First-principles data

Within r2SCAN+rVV10, Ag3TiTe4 (#215) is found to have a mean Bader basin volume (Ag) of 24.1 Å³, a mean Bader basin volume (Ti) of 12.1 Å³ and a mean Bader basin volume (Te) of 42.9 Å³.
K2CuCrS4 (#70) was studied in r2SCAN+rVV10, where its mean Bader basin volume (K) equals 20.9 Å³, its mean Bader basin volume (Cu) equals 13.2 Å³, its mean Bader basin volume (Cr) equals 9.9 Å³ and its mean Bader basin volume (S) equals 30.9 Å³.
Within r2SCAN, HfNiAl (#189) is found to have a mean Bader basin volume (Hf) of 14.2 Å³, a mean Bader basin volume (Ni) of 22.0 Å³ and a mean Bader basin volume (Al) of 10.1 Å³.
Within r2SCAN+rVV10, C9H3Cl2NO2S (#15) is found to have a mean Bader basin volume (C) of 9.2 Å³, a mean Bader basin volume (H) of 5.6 Å³, a mean Bader basin volume (O) of 14.4 Å³, a mean Bader basin volume (N) of 15.2 Å³, a mean Bader basin volume (S) of 25.7 Å³ and a mean Bader basin volume (Cl) of 28.8 Å³.
LaAu4InAl2 (#166) was studied in r2SCAN, where its mean Bader basin volume (La) equals 21.9 Å³, its mean Bader basin volume (Au) equals 27.2 Å³, its mean Bader basin volume (In) equals 18.3 Å³ and its mean Bader basin volume (Al) equals 8.7 Å³.
Within r2SCAN+U, ZnNiFeF6 (#102) is found to have a mean Bader basin volume (Zn) of 8.6 Å³, a mean Bader basin volume (Ni) of 8.9 Å³, a mean Bader basin volume (Fe) of 9.7 Å³ and a mean Bader basin volume (F) of 12.9 Å³.
Within r2SCAN, Sr8Rh2Pd (#2) is found to have a mean Bader basin volume (Sr) of 34.9 Å³, a mean Bader basin volume (Rh) of 52.7 Å³ and a mean Bader basin volume (Pd) of 58.3 Å³.
Within r2SCAN, LaNiRhSnAs (P4/nmm) is found to have a mean Bader basin volume (La) of 21.3 Å³, a mean Bader basin volume (Ni) of 13.7 Å³, a mean Bader basin volume (Rh) of 21.6 Å³, a mean Bader basin volume (Sn) of 20.1 Å³ and a mean Bader basin volume (As) of 20.0 Å³.
LiCuP3O9 (#2) was studied in r2SCAN+U, where its mean Bader basin volume (Li) equals 3.3 Å³, its mean Bader basin volume (Cu) equals 9.2 Å³, its mean Bader basin volume (P) equals 2.8 Å³ and its mean Bader basin volume (O) equals 15.6 Å³.
Tl2SrSnO6 (#146) was studied in r2SCAN, where its mean Bader basin volume (Tl) equals 16.9 Å³, its mean Bader basin volume (Sr) equals 16.4 Å³, its mean Bader basin volume (Sn) equals 10.5 Å³ and its mean Bader basin volume (O) equals 14.2 Å³.
V2Ni9Sb (#123) was studied in r2SCAN, where its mean Bader basin volume (V) equals 9.2 Å³, its mean Bader basin volume (Ni) equals 11.5 Å³ and its mean Bader basin volume (Sb) equals 16.4 Å³.
Within r2SCAN+U, TbCuB5O10 (Ibam) is found to have a mean Bader basin volume (Tb) of 13.3 Å³, a mean Bader basin volume (Cu) of 9.3 Å³, a mean Bader basin volume (B) of 1.5 Å³ and a mean Bader basin volume (O) of 13.9 Å³.
Zr3Pt12Al (#123) was studied in r2SCAN, where its mean Bader basin volume (Zr) equals 11.4 Å³, its mean Bader basin volume (Pt) equals 17.9 Å³ and its mean Bader basin volume (Al) equals 5.7 Å³.
ZnMnZrS4 (#74) was studied in r2SCAN, where its mean Bader basin volume (Zn) equals 13.7 Å³, its mean Bader basin volume (Mn) equals 11.2 Å³, its mean Bader basin volume (Zr) equals 12.4 Å³ and its mean Bader basin volume (S) equals 26.4 Å³.
PdVO4 (#109) was studied in r2SCAN, where its mean Bader basin volume (Pd) equals 10.9 Å³, its mean Bader basin volume (V) equals 6.7 Å³ and its mean Bader basin volume (O) equals 11.0 Å³.
Within r2SCAN+rVV10, Cs2HgCl4 (#62) is found to have a mean Bader basin volume (Cs) of 38.7 Å³, a mean Bader basin volume (Hg) of 24.4 Å³ and a mean Bader basin volume (Cl) of 34.7 Å³.
Ba2Bi3Sb2 (#12) was studied in r2SCAN+rVV10, where its mean Bader basin volume (Ba) equals 30.2 Å³, its mean Bader basin volume (Bi) equals 37.7 Å³ and its mean Bader basin volume (Sb) equals 39.6 Å³.
Within r2SCAN+rVV10, TlNbOCl4 (#61) is found to have a mean Bader basin volume (Tl) of 30.8 Å³, a mean Bader basin volume (Nb) of 10.4 Å³, a mean Bader basin volume (O) of 14.8 Å³ and a mean Bader basin volume (Cl) of 30.5 Å³.
C12H12CdN4O5S (#2) was studied in r2SCAN+rVV10, where its mean Bader basin volume (Cd) equals 15.3 Å³, its mean Bader basin volume (C) equals 9.7 Å³, its mean Bader basin volume (O) equals 17.3 Å³, its mean Bader basin volume (N) equals 14.4 Å³, its mean Bader basin volume (H) equals 4.9 Å³ and its mean Bader basin volume (S) equals 24.8 Å³.
C22H18N4O2S2 (P-1) was studied in r2SCAN+rVV10, where its mean Bader basin volume (C) equals 10.1 Å³, its mean Bader basin volume (H) equals 5.6 Å³, its mean Bader basin volume (O) equals 17.9 Å³, its mean Bader basin volume (N) equals 13.0 Å³ and its mean Bader basin volume (S) equals 31.4 Å³.
Within r2SCAN, Y2FeNi3P4 (#115) is found to have a mean Bader basin volume (Y) of 14.0 Å³, a mean Bader basin volume (Fe) of 11.9 Å³, a mean Bader basin volume (Ni) of 12.0 Å³ and a mean Bader basin volume (P) of 16.8 Å³.
C10H15Br2Cl3O (#4) was studied in r2SCAN+rVV10, where its mean Bader basin volume (C) equals 8.5 Å³, its mean Bader basin volume (H) equals 6.0 Å³, its mean Bader basin volume (O) equals 15.4 Å³, its mean Bader basin volume (Br) equals 34.3 Å³ and its mean Bader basin volume (Cl) equals 30.9 Å³.
Within r2SCAN+rVV10, Cs3KCd2Cl8 (#164) is found to have a mean Bader basin volume (Cs) of 41.7 Å³, a mean Bader basin volume (K) of 18.9 Å³, a mean Bader basin volume (Cd) of 20.1 Å³ and a mean Bader basin volume (Cl) of 37.7 Å³.
BaGe2Te4 (#87) was studied in r2SCAN+rVV10, where its mean Bader basin volume (Ba) equals 32.1 Å³, its mean Bader basin volume (Ge) equals 20.7 Å³ and its mean Bader basin volume (Te) equals 42.1 Å³.